r²SCAN run on cubic Ca16Pt7 (Fm-3m) finished: net magnetic moment = 0.00 μB per formula unit
HSE run on Co6SiGe (Fm-3m) (remark: another spin order may be lower) finished: net magnetic moment = 10.33 μB per formula unit
r²SCAN run on lutetium hafnate pyrochlore finished: net magnetic moment = 0.00 μB per formula unit
r²SCAN+D4 run on molybdite (molybdic anhydride) finished: net magnetic moment = 0.00 μB per formula unit